Formula; Space group; Functional; Result
CdO4SiZn; I212121, No. 24; DFT-PBEsol; "unit cell volume (Z = 4) 348.3 Å³; volume per atom 12.44 Å³"
KO3Sn; P4mm, No. 99; DFT-PBE; "unit cell volume 87.45 Å³; number of atoms in the cell 5"
YOBr; P4/nmm; DFT-PBEsol; "unit cell volume 121.4 Å³; number of formula units Z 2"
Ge2PbS5Si; Cm, No. 8; PET-OMat-S (machine-learned potential); unit cell volume (18 atoms) 414.7 Å³
CuSn; R-3m, No. 166; DFT (LDA); "unit cell volume (hexagonal axes) 106.9 Å³; number of formula units Z 3"
AlAs3In2; I-4m2, No. 119; DFT-PBEsol; unit cell volume (12 atoms) 315.7 Å³
TlBiS2; R-3m; DFT-PBEsol; "unit cell volume (hexagonal axes, 12 atoms) 313.4 Å³; volume per atom 26.12 Å³"
AgCl6NaPt; P312, No. 149; SevenNet-0 (machine-learned potential); "unit cell volume (Z = 1) 228.2 Å³; volume per atom 25.36 Å³"
C3H3N7S3; P-1, No. 2; rVV10; "unit cell volume 429.9 Å³; number of atoms in the cell 32"
CuLi4; I4/mmm, No. 139; DFT-PBEsol; "unit cell volume 163.7 Å³; number of formula units Z 2"
Ag2CuS4Ta; Pmn21, No. 31; r2SCAN+rVV10; "unit cell volume 340.0 Å³; number of atoms in the cell 16"
Fe2Pt4ReW; P4/mmm, No. 123; DFT (r2SCAN); unit cell volume (8 atoms) 114.6 Å³
cobaltous carbonate (CoCO3); R-3c, No. 167; r2SCAN+D4; "unit cell volume (hexagonal axes) 275.4 Å³; number of formula units Z 6"
Ge3Si7; I-4m2, No. 119; hybrid DFT (HSE06); "unit cell volume 417.8 Å³; number of formula units Z 2"
GePt2SiTi2; R3m, No. 160; DFT (r2SCAN); "unit cell volume (hexagonal axes) 309.2 Å³; number of formula units Z 3; volume per atom 17.18 Å³"
Ag2CuIS3Te; Cm, No. 8; PET-MAD-S 1.6 (machine-learned potential); "unit cell volume (16 atoms) 397.5 Å³; volume per atom 24.84 Å³"
CuMo; Pm-3m, No. 221; vdW-DF3-opt1; "unit cell volume (2 atoms) 26.99 Å³; volume per atom 13.49 Å³"
Al2Ga2Rh3; R-3m, No. 166; DFT-PBEsol; "unit cell volume (hexagonal axes) 306.1 Å³; number of formula units Z 3"
Nb2VC2; P4/mbm; DFT (LDA); "unit cell volume (10 atoms) 106.5 Å³; volume per atom 10.65 Å³"
Ru2VZr; Fm-3m, No. 225; optB88-vdW; "unit cell volume 250.0 Å³; number of formula units Z 4"
Cu9Sn2Y; P4/mbm, No. 127; DFT (r2SCAN); "unit cell volume 347.3 Å³; number of formula units Z 2"
Al5Ni2RuTi2; P4/mmm, No. 123; SevenNet-0 (machine-learned potential); "unit cell volume (10 atoms) 141.3 Å³; volume per atom 14.13 Å³"
Al2As2BSb; Pm, No. 6; MACE-MPA-0 (machine-learned potential); "unit cell volume 260.5 Å³; number of formula units Z 2"
wurtzite aluminium nitride; -; SCAN; unit cell volume (Z = 2) 41.36 Å³